DFT results

| compound | space group | method | remark | σ/τ (no doping, third principal direction, T = 300 K) [×10¹⁸ per Ω m s] | σ/τ (no doping, third principal direction, T = 600 K) [×10¹⁸ per Ω m s] | σ/τ (no doping, third principal direction, T = 900 K) [×10¹⁸ per Ω m s] |
|---|---|---|---|---|---|---|
| IrAsS4 | C2/m | r2SCAN with spin–orbit coupling | The undoped crystal's own electrons and holes change the coefficient by 10 μV/K or more up to 10¹⁹ per cm³ at 600 K and up to 10²⁰ at 900 K, and the second set's often at heavier doping and lower temperature too. Those values, of which some even have their sign reversed, hang on the gap, and on giving electrons and holes the same relaxation time. r2SCAN usually makes a gap too narrow. HSE06 gives these bands a gap of 0.91 eV | 0.00093 | 0.089 | 0.48 |